Calculated properties

According to DFT-PBEsol, wurtzite gallium(III) antimonide has a volume of the unit cell (4 atoms) of 114.0 Å³.

According to MACE-MPA-0+D3(BJ) (machine-learned potential), H4SnNCl3 (space group R3, rhombohedral) has a volume of the unit cell (hexagonal axes) of 526.4 Å³, a number of atoms in the cell of 27 and a volume per atom of 19.50 Å³.

According to DFT (r2SCAN), Zr3BN5 (space group P3, trigonal) has a volume of the unit cell of 984.2 Å³, a number of atoms in the cell of 72 and a volume per atom of 13.67 Å³.

According to DFT-PBEsol, ZrTi3V2N6 (space group Pmm2, orthorhombic) has a volume of the unit cell of 113.8 Å³ and a number of formula units Z of 1.

According to r2SCAN+rVV10, Ag2TcI2Cl4 (space group I4/mmm, tetragonal) has a volume of the unit cell (Z = 2) of 478.3 Å³.

At the DFT (r2SCAN) level, BeZn3Cd6S2Te8 (space group P1, triclinic) shows a volume of the unit cell of 590.4 Å³, a number of formula units Z of 1 and a volume per atom of 29.52 Å³.

According to DFT (r2SCAN), TlBaYSi3O9 (space group P-1) has a volume of the unit cell (Z = 2) of 431.7 Å³.

According to hybrid DFT (HSE06), La4CoBi2 (space group P21/m, monoclinic) has a volume of the unit cell (14 atoms) of 448.2 Å³.

According to r2SCAN+rVV10, Cu2BeSiTe4 (space group I-42m, tetragonal) has a volume of the unit cell of 397.0 Å³ and a number of atoms in the cell of 16.

According to r2SCAN+D4, MgCd2ZnTe4 (space group R3m) has a volume of the unit cell (hexagonal axes) of 786.7 Å³ and a number of formula units Z of 3.

According to hybrid DFT (HSE06), BaSr5Mg2Ag4 (space group I4/mmm, tetragonal) has a volume of the unit cell (24 atoms) of 812.2 Å³.

At the DFT-PBE level, η-Cu2In (space group P63/mmc) shows a volume of the unit cell of 93.31 Å³ and a number of atoms in the cell of 6.

At the DFT-PBEsol level, L12 MgAg3 (space group Pm-3m, cubic) shows a volume of the unit cell of 67.78 Å³ and a number of formula units Z of 1.

According to rev-vdW-DF2, WInOCl4 (space group C2/m, monoclinic) has a volume of the unit cell (Z = 2) of 319.9 Å³.

According to DFT (r2SCAN), LiHf2S3 (space group Fddd, orthorhombic) has a volume of the unit cell (Z = 16) of 1619 Å³ and a volume per atom of 16.86 Å³.

At the TM level, SrCuAs (space group P63/mmc, hexagonal) shows a volume of the unit cell (6 atoms) of 130.3 Å³ and a volume per atom of 21.71 Å³.